## Ca$_3$CeTh$_2$P$_6$ (space group #12)
r²SCAN+rVV10 results
energy above hull: 1 meV/atom
cohesive energy: 5.34 eV/atom
density: 5.01 g/cm³
formation energy with spin-orbit coupling: -1.590 eV/atom

## Al (space group Fm-3m)
r²SCAN+rVV10 results
elastic constant C33: 146 GPa
elastic constant C44: 48.5 GPa
elastic constant C66: 48.5 GPa
measured: C44 28 GPa (fcc)

## BaSr$_3$B$_8$S$_{16}$ (space group #16)
DFT-HSE06 results
calculated band gap with spin-orbit coupling: 3.40 eV

## Au$_3$InBi$_2$ (space group #139)
SevenNet-0 (machine-learned potential) results
formation energy: 0.0 eV/atom